Ti2V8GeSi5 [P1], neutral Ti-on-V antisite (site 4 of 4), 32-atom cell
functional: r2SCAN meta-GGA
mean radial shift ⟨Δr⟩ of the defect's first neighbours (negative if inward): 0.021 Å
maximum host-atom displacement: 0.072 Å

Na2CeSnCl8 [P2/m]
functional: HSE06 hybrid DFT
largest sphere-integrated Ce moment magnitude: 0.98 μB
largest sphere-integrated Sn moment magnitude: 0.25 μB
largest sphere-integrated Cl moment magnitude: 0.14 μB

tetragonal ruthenium dioxide (101)/cubic lithium orthoniobate (110) stack
functional: r2SCAN+rVV10
remark: this method failed a lab check: work of separation
work of interfacial separation: 0.79 J/m^2

CuCrZrS4 [P2/m]
functional: r2SCAN meta-GGA
m*h (18° off [101]): 0.26 m_e
effective hole mass parallel to b: 0.90 m_e
m*h (17° off [10−1]): 2.4 m_e

NiTe6O13 [R-3], T/K = 600
functional: r2SCAN+U
percentage ratio of third-order to harmonic forces under classical thermal sampling: 21
percentage contribution of four-phonon processes to the scattering of heat-carrying phonons: 15
off-diagonal contribution to lattice thermal conductivity in percent: 54

rubidium thulium double tungstate [P-3m1]
functional: HSE06 hybrid DFT
E_f: -2.6 eV atom⁻¹

Cu2CdSiSe4 [Pmn21], vacancy on the Se sublattice (V_Se), 4b (0.23, 0.16, 0.64)
functional: r2SCAN with HSE06 band edges
transition level ε(2+/0) measured from the VBM: 0.28 eV
transition level ε(2+/0) measured down from the CBM: 1.29 eV
transition level ε(0/−) measured from the VBM: 1.40 eV
transition level ε(0/−) measured down from the CBM: 0.17 eV
transition level ε(−/2−) measured from the VBM: 1.48 eV
transition level ε(−/2−) measured down from the CBM: 0.08 eV

PbZnBP2O9 [P-1]
functional: r2SCAN meta-GGA
effective density of states in the valence band at 300 K: 2.2e+20 per cm³
valence-band separation Ev1 − Ev2 within the VBM spin channel: 0.01 eV
absolute energy difference between the majority- and minority-spin VBMs: 0.06 eV

Ti3Ni2Zn [P4/mmm]
functional: r2SCAN meta-GGA
elastic constant C11: 192 GPa
elastic constant C12: 131 GPa
elastic constant C13: 121 GPa
elastic constant C33: 167 GPa
elastic constant C44: 74.3 GPa
elastic constant C66: 69.5 GPa

Cr4OF11 [P2]
functional: r2SCAN+U
upper-bound estimate of the polarization reversal barrier Eb: 57.7 meV per atom

Sr2Zn2O2SeS [P3m1], vacancy on the S sublattice (V_S)
functional: r2SCAN with HSE06 band edges
zero-phonon line energy E_ZPL for capture of a hole by the defect with charge +1: 1.70 eV
Franck–Condon shift for hole capture at charge +1: 0.93 eV
average phonon energy for hole capture in charge state +1: 28 meV
lower-bound estimate of the Huang–Rhys parameter S for hole trapping in charge state +1: 33.6
crossing-point barrier for nonradiative multiphonon hole capture by the center in charge state +1: 0.16 eV
emission peak energy for radiative hole capture in charge state +1: 0.78 eV

La2RuIn [Cmcm]
functional: r2SCAN meta-GGA
interband contribution to ε2 at 3 eV: 14
interband contribution to ε2 at 5 eV: 7.0

RbGdCl4 [P2/c]
functional: r2SCAN+rVV10
energy above the ground-state hull: 63 meV per atom
atomization energy per atom: 4.27 eV atom⁻¹
theoretical density: 3.36 g cm⁻³

AsSBr [P21/c], T/K = 300
functional: r2SCAN+rVV10
percentage ratio of third-order to harmonic forces under classical thermal sampling: 16
percentage contribution of four-phonon processes to the scattering of heat-carrying phonons: 12
off-diagonal contribution to lattice thermal conductivity in percent: 7

bixbyite indium sesquioxide [Ia-3], Sn–F defect pair (Sn_In–F_i)
functional: HSE06 hybrid DFT
remark: Sn_In–F_i(+1) is lower with its parts further apart
defect magnetic moment μ in the q = +1 state: 1 μB

YCu2As2 [P-3m1], (11-20) surface, 4.0 Å film
functional: DFT (PBEsol)
work function: 4.4 eV

Y2ScNi2Bi5 [P-4m2]
functional: r2SCAN+rVV10
total magnetic moment per atom: 0.0 μB/atom

Ba2La3Si3O12F [P63/m], (0001)-oriented surface, top layer half a plane of Ba, then 3 O, La3Si3O6F, 3 O, 2 Ba and 3 O, from the bulk band edges
functional: HSE06 hybrid DFT
surface ionization potential: 6.5 eV

Mn3PtO4(OH)8 [P-1]
functional: r2SCAN+rVV10
E_f: -1.3 eV atom⁻¹

KAcSnSe3 [P21/m]
functional: r2SCAN+rVV10
zz component of the Sn electric-field-gradient tensor in its principal axis system: -11.4 ×10²¹ V/m²
ηQ(Sn): 0.06

K2Mg2AsP [P4mm], O at the As position (O_As)
functional: r2SCAN+rVV10 with HSE06 band edges
zero-phonon line energy E_ZPL for capture of a hole by the defect with charge 0: 1.67 eV
Franck–Condon shift for hole capture at charge 0: 0.30 eV
average phonon energy for hole capture in charge state 0: 35 meV
lower-bound estimate of the Huang–Rhys parameter S for hole trapping in charge state 0: 8.7
crossing-point barrier for nonradiative multiphonon hole capture by the center in charge state 0: 1.57 eV
emission peak energy for radiative hole capture in charge state 0: 1.37 eV

LiPt7 [Fm-3m]
functional: r2SCAN meta-GGA
reflectance at 450 nm: 70 %
reflectance at 550 nm: 78 %
reflectance at 633 nm: 79 %
reflectance at 650 nm: 79 %

MoNi2P3 [P-6m2]
functional: r2SCAN+rVV10
theoretical density: 6.55 g cm⁻³
atomization energy per atom: 4.97 eV atom⁻¹
N(EF): 0.346 per eV per atom

YInSe3 [R3m]
functional: rev-vdW-DF2
remark: doubtful: it includes the strain energy of another functional's geometry
E_f: -1.2 eV atom⁻¹